## Fe2 Mg8 O11 in C222
DFT-r2SCAN results
magnetisation μ₀M with spins free to rotate: 0.00 T
m_net per magnetic atom (spins free to rotate): 0.00 Bohr magnetons